DFT results

At the rVV10 level, GaSeI (C2/m, no. 12) shows a hole mass (harmonic mean over directions) of 0.429 m_e, a shear modulus (Hill average) of 8.94 GPa, a Young's modulus (Hill average) of 23.11 GPa and a Poisson's ratio (Hill average) of 0.293.

At the BEEF-vdW level, Cd$_3$In$_2$GaAs$_3$S$_3$ (Cm, no. 8) (remark: doubtful: the gap is so narrow that the bands may be inverted) shows a hole mass (harmonic mean over directions) of 0.071 m_e.

At the PBEsol level, Ag$_2$AsOF$_5$ (Imm2, no. 44) (remark: doubtful) shows a hole mass (harmonic mean over directions) of 9.138 m_e.

At the r2SCAN+D3(BJ) level, TiP2O6F2 (P-3m1) (remark: doubtful) shows a hole mass (harmonic mean over directions) of 1.918 m_e.

According to PBEsol, MgGeO$_3$ (R3, no. 146) (R3 order with 88% unlike pairs) (remark: doubtful) has a hole mass (harmonic mean over directions) of 2.322 m_e.

According to r2SCAN, InGaS$_2$Se (Cmc2$_1$, no. 36) has a hole mass (harmonic mean over directions) of 0.821 m_e.

According to MGGAC, Na2TiCl6 (P-3m1) has a hole mass (harmonic mean over directions) of 1.770 m_e.

At the r2SCAN level, Rb$_2$SeF$_4$Br$_2$ (I4/mmm, no. 139) (remark: doubtful) shows a hole mass (harmonic mean over directions) of 0.729 m_e.

According to rVV10, C$_{15}$H$_{15}$N$_3$O$_2$ (P$\bar{1}$, no. 2) has a hole mass (harmonic mean over directions) of 2.790 m_e.

According to r2SCAN, stannite Cu$_2$CdGeS$_4$ has a hole mass (harmonic mean over directions) of 0.361 m_e.

At the r2SCAN level, Mg$_4$ZnSe$_5$ (R$\bar{3}$m, no. 166) shows a hole mass (harmonic mean over directions) of 0.623 m_e.

At the TASK level, Cs$_2$NH$_5$ (Cm, no. 8) shows a hole mass (harmonic mean over directions) of 1.605 m_e.

According to TASK, CaCdZn$_2$Se$_4$ (Pmm2, no. 25) has a hole mass (harmonic mean over directions) of 0.871 m_e.

At the PBEsol+D3 level, CSe$_2$ (P4$_2$/mnm, no. 136) (+0.75% shear strain between [110] and [001]) (remark: doubtful) shows a hole mass (harmonic mean over directions) of 0.936 m_e.

According to PBEsol, NbVO$_5$ (Cc, no. 9) (+3% uniaxial strain along [010]) has a hole mass (harmonic mean over directions) of 2.265 m_e, an energy relative to the unstrained cell of 4.216 meV/atom and a uniaxial stress, positive in tension of 4.346 GPa.

According to r2SCAN, CsNaY$_2$Se$_4$ (P$\bar{6}$m2, no. 187) has a hole mass (harmonic mean over directions) of 0.657 m_e.

At the HSE06 level, CaSF (C2/m, no. 12) (remark: doubtful) shows a hole mass (harmonic mean over directions) of 4.257 m_e.

According to PBEsol, CsRbAgAs (P21/m) has a hole mass (harmonic mean over directions) of 1.380 m_e.

According to r2SCAN, Cu$_2$SiTe$_3$ (Cmc2$_1$, no. 36) has a hole mass (harmonic mean over directions) of 0.250 m_e, a shear modulus (Hill average) of 28.42 GPa, a Young's modulus (Hill average) of 73.26 GPa, a Poisson's ratio (Hill average) of 0.289 and a longitudinal speed of sound in a polycrystal of 4.089 km/s.

At the WC level, AgAuZnCl$_4$ (I$\bar{4}$, no. 82) shows a hole mass (harmonic mean over directions) of 2.844 m_e.

At the r2SCAN level, Mg4CdS3Se2 (R3m) shows a hole mass (harmonic mean over directions) of 0.565 m_e.

According to BLYP, B5N3PAs (Imm2) (remark: doubtful) has a hole mass (harmonic mean over directions) of 0.304 m_e.

According to WC, BaTiO$_3$ (Amm2, no. 38) (+3.6% shear strain between [001] and [010]) (remark: doubtful) has a hole mass (harmonic mean over directions) of 1.206 m_e.

According to r2SCAN, Ca$_5$P$_8$ (C2/m, no. 12) (+2% biaxial strain in the (001) plane, other dimensions held) has a hole mass (harmonic mean over directions) of 0.740 m_e, an energy relative to the unstrained cell of 7.331 meV/atom and a mean in-plane stress, positive in tension of 2.583 GPa.